Computed values

Crystal, Space group, System, Method, Remark, Result
orthorhombic GeRuSe, Pmn2₁, -, DFT-r2SCAN, -, "highest thickness-shear piezoelectric coupling K² 1.3 %; highest transverse thin-film piezoelectric coefficient e31,f 0.34 C/m2; largest energy harvesting figure of merit e31,f²/ε 0.42 GPa"
C4HBr2NO2, P21/c, -, DFT-HSE06, -, theoretical band gap Eg 2.96 eV
monoclinic Na₃CrPu₂Se₆, C2/m, -, DFT-r2SCAN, -, modulus of the Cr atomic spin moment with SO coupling 3.13 μ_B; modulus of the Pu atomic spin moment with SO coupling 4.63 μ_B; net spin moment with SOC 12.72 μB per formula unit
cubic KAu₃TiSe₄, P-43m, -, DFT-HSE06, -, theoretical smallest valence-to-conduction band separation at the same k-point 1.67 eV; theoretical band gap with SOC 0.85 eV; theoretical minimum direct band gap with spin-orbit coupling 1.48 eV
CuIrS₂, -, "slab model of the (11-20) surface, thickness ≈ 14 Å, indices referred to the ordered cell", HSE12, -, electron affinity 4.47 eV
orthorhombic Sc₃Pb₇, Cmmm, -, DFT-r2SCAN, -, volume 26.5 A^3/atom
orthorhombic ZrTaNb₂Co₂, Fmm2, -, DFT-r2SCAN, -, N(EF) including spin-orbit coupling 0.94 per eV per atom; cohesive energy including spin-orbit coupling 5.94 eV per atom
monoclinic LaYCrO₆, Pc, -, DFT-r2SCAN, -, formation enthalpy -3.00 eV per atom
YRh5, P6/mmm, -, DFT-r2SCAN, -, Y-site Vzz 7.34 ×10²¹ V/m²; ηQ(Y) 0.00
AgIn, Pmmn, -, DFT-r2SCAN, -, elastic constant C11 95.4 GPa; elastic constant C12 48.6 GPa; elastic constant C13 51.3 GPa; elastic constant C22 82.9 GPa; elastic constant C23 58.5 GPa; elastic constant C33 120 GPa
tetragonal Co₂Pd₃Zn₄, I4/mmm, -, DFT-r2SCAN, the magnetic order is undecided, energy change from FM to the most stable non-FM ordering 0.0 meV per magnetic atom
C16H12O10, P-1, -, DFT-HSE06, -, theoretical band gap Eg 3.66 eV
tetragonal CaIrSiN, P4/nmm, -, DFT-r2SCAN, -, mean net atomic charge of Ca from Bader analysis 1.53 e; mean net atomic charge of Ir from Bader analysis -1.65 e; mean net atomic charge of Si from Bader analysis 2.26 e; mean net atomic charge of N from Bader analysis -2.14 e
tetragonal BeSO₄, I-4, at 600 kelvin, DFT-r2SCAN, -, 100 × F_cubic/F_harmonic at classical thermal displacements 17; 100 × τ_4ph⁻¹/τ_total⁻¹ for heat-carrying modes 37; 100 × κC/(κP + κC) 6
CaSnO3, P4/mbm, -, mBJ, -, photon energy at which the absorption coefficient reaches 10 μm⁻¹ 5.465 eV; optical reflectivity at a wavelength of 589 nm 8.373 %; RI at 589 nm 1.814; k at 589 nm 0.000; RI at 193 nm 2.159; k at 193 nm 0.259
tetragonal Ag₂InGaS₄, I-4, -, DFT-PBEsol, -, "lowest optical-branch frequency at the BZ center (negative for an imaginary mode) 33.64 1/cm; mean phonon thermal conductivity κph at a temperature of 300 K 1.413 W/m-K; lattice thermal conductivity κ⊥ (normal to c) at room temperature 1.470 W/m-K; c-axis component of the lattice thermal conductivity tensor at room temperature 1.300 W/m-K; κl,avg (300 K, no isotope scattering) 1.418 W/m-K"